| Formula | Symmetry | Case | Theory | Remark | Result |
|---|---|---|---|---|---|
| Ni-Au-In compound Ni₅AuIn₂ | I4/mmm, #139 | - | SevenNet-l3i5 (machine-learned potential) | - | bulk modulus B 136 GPa |
| β-AlGaO₃/β-Ga₁.₂₅Al₀.₇₅O₃ heterojunction, coherently strained to (010)-oriented β-Ga₂O₃ | - | - | a dielectric-dependent hybrid+SOC | this method failed a lab check: barrier for holes | valence band discontinuity ΔE_v (positive if higher in β-AlGaO₃) -0.017 eV |
| copper vanadium selenide (110) (P4̄3m) deposited on Bi₂MoO₆(100) (Pca2₁) | - | - | r2SCAN+rVV10 | - | separation work 0.696 J m⁻²; shortest nearest-neighbor distance across the interface 1.91 Å; interface dipole 0.398 eV |
| Sr3Au2 | P4/mbm | - | r2SCAN | - | orbital-resolved DOS at E_F for Sr 4d (eV⁻¹ per Sr atom) 0.77; orbital-resolved DOS at E_F for Au 5d (eV⁻¹ per Au atom) 0.046 |
| scandium copper antimonide (Sc₃Cu₃Sb₄) | I4̄3d, #220 | - | r2SCAN+SOC | - | valence-band spin splitting Δ_v 0.00 meV; spin-splitting energy ΔE (CB) 0.00 meV |
| CuS₂O₅ | C2/c, #15 | - | r2SCAN+rVV10 | without LO-TO splitting | highest phonon wavenumber at q = 0 (without LO–TO splitting) 1112 cm-1 |
| C₁₈H₁₅CrNO₃ | P1̄, #2 | - | r2SCAN+rVV10 shifted to the HSE06 gap | - | photon energy hν at the 1 per micron onset of direct absorption 4.00 eV; computed absorption onset relative to the band gap 0.02 eV; photon energy hν at the 10 per micron onset of direct absorption 4.13 eV; direct absorption coefficient at 589 nm 0.00 per μm; theoretical maximum power conversion efficiency of a 0.5 μm thick solar cell from direct absorption 0.0 % |
| cobalt germanide (CoGe) | Pnma, #62 | T = 300 K | r2SCAN | - | κ_L along a 20 W/mK; κ_L along b 15 W/mK; c-axis lattice thermal conductivity 15 W/mK |
| PbZn₃SSe₃ | P3m1, #156 | - | r2SCAN | - | directional harmonic mean hole mass ⟨1/m_h*⟩⁻¹ 0.511 m₀ |
| Ca₃GeO₅ | P4̄3m, #215 | - | PBEsol | without LO-TO splitting | highest phonon wavenumber at q = 0 (without LO–TO splitting) 754 cm-1 |
| Fe-Ni-Ga compound Fe₃Ni₁₂Ga | P4/mmm, #123 | - | r2SCAN | - | density of states at the Fermi energy 0.53 per eV per atom |
| ZrAg2 | I4/mmm | - | r2SCAN | - | 4d orbital population per Zr atom (occupied states) 3.2; occupied Zr 4d band center relative to the Fermi level -2.25 eV; 4d orbital population per Ag atom (occupied states) 9.7; occupied Ag 4d band center relative to the Fermi level -5.60 eV |